Simulation summary

[r²SCAN and HSE06] La₁₅GdO₂₄ (C2): highest polar longitudinal frequency = 555 cm-1
[r²SCAN] Rb₂ScSi₄O₁₀F (I4/m): highest polar longitudinal frequency = 1181 cm-1
[r²SCAN+U and HSE06] Mg2Co3O8 (P-1): highest polar longitudinal frequency = 768 cm-1
[r²SCAN] YF₃ (Pm-3m): highest polar longitudinal frequency = 568 cm-1
[r²SCAN and r²SCAN+rVV10] Cu₂WSe₄ (P-42m): highest polar longitudinal frequency = 309 cm-1
[r²SCAN+U and HSE06] YTiSi₂O₇ (C2): highest polar longitudinal frequency = 1107 cm-1
[r²SCAN] CsGaUO₂(PO₄)₂ (P-1): highest polar longitudinal frequency = 1180 cm-1
[r²SCAN] Au₂O₃ (Fdd2): highest polar longitudinal frequency = 657 cm-1